* pyrite-type PtSb2 [Pa-3, #205]: r2SCAN+rVV10 volume of the conventional unit cell (Z = 4) 271.8 Å³
* rock salt RhN: DFT-r2SCAN volume of the conventional unit cell (8 atoms) 79.84 Å³
* NdZn3V4O12 [Im-3, #204]: DFT-r2SCAN volume of the conventional unit cell (40 atoms) 405.2 Å³
* Bi2InO2SeSCl [I4mm, #107]: r2SCAN+rVV10 volume of the conventional unit cell 316.0 Å³, number of formula units Z 2, volume per atom 19.75 Å³
* Sr2CdZnO2Te2 [P3m1, #156]: HSEsol volume of the conventional unit cell 191.3 Å³, number of formula units Z 1, volume per atom 23.91 Å³
* Ba24TiMo7O48 [P1]: DFT-r2SCAN volume of the conventional unit cell 1297 Å³, number of atoms in the cell 80
* Ta6Cr2MoCo3 [Immm]: SevenNet-l3i5 (machine-learned potential) volume of the conventional unit cell (Z = 2) 357.8 Å³
* B-Ta2O5: BLYP volume of the conventional unit cell (28 atoms) 355.0 Å³
* GaAl2PAs2 [I-4m2, #119]: vdW-DF3-opt1 volume of the conventional unit cell (Z = 2) 264.5 Å³
* BaSrHgAs2 [P3m1]: PET-MAD-S 1.6 (machine-learned potential) volume of the conventional unit cell (Z = 1) 154.2 Å³
* Al4Te2SeS [P3m1, #156]: CHGNet 0.3.0+D3(BJ) (machine-learned potential) volume of the conventional unit cell 202.4 Å³, number of formula units Z 1, volume per atom 25.30 Å³
* C16H14O5 [P-1, #2]: r2SCAN+rVV10 volume of the conventional unit cell (70 atoms) 629.3 Å³
* wurtzite MgSe [P63mc, #186]: r2SCAN+rVV10 volume of the conventional unit cell (4 atoms) 104.2 Å³, volume per atom 26.06 Å³
* CsHf12In3Bi3 [C2/m, #12]: r2SCAN+rVV10 volume of the conventional unit cell (Z = 4) 1869 Å³
* WVZrSnS8 [P-1, #2]: DFT-HSE06 volume of the conventional unit cell (12 atoms) 258.6 Å³
* CrCl6 [P-31m, #162]: rev-vdW-DF2 volume of the conventional unit cell 150.0 Å³, number of atoms in the cell 7, volume per atom 21.43 Å³
* Sn3NO4F3 [R3, #146]: DFT (LDA) volume of the conventional unit cell (hexagonal axes, 33 atoms) 505.9 Å³
* KLuS2 [R-3m, #166]: PBE+D3 volume of the conventional unit cell (hexagonal axes, 12 atoms) 293.4 Å³
* Mg2Hg3SSe4 [R3m, #160]: DFT-r2SCAN volume of the conventional unit cell (hexagonal axes) 824.5 Å³, number of atoms in the cell 30
* Na2BaP2O7 [R32, #155]: DFT-r2SCAN volume of the conventional unit cell (hexagonal axes, 36 atoms) 603.0 Å³
* Li4Ge5O12 [P-1, #2]: DFT-r2SCAN volume of the conventional unit cell (42 atoms) 415.4 Å³, volume per atom 9.890 Å³
* Tl2Hg3Te4 [C2/c, #15]: OFR2 volume of the conventional unit cell 1153 Å³, number of formula units Z 4, volume per atom 32.02 Å³
* ZrTiSi [P4/nmm]: DFT-PBEsol volume of the conventional unit cell 102.9 Å³, number of formula units Z 2, volume per atom 17.15 Å³
* VOCl [Pmmn]: DFT (LDA) volume of the conventional unit cell 90.74 Å³, number of atoms in the cell 6, volume per atom 15.12 Å³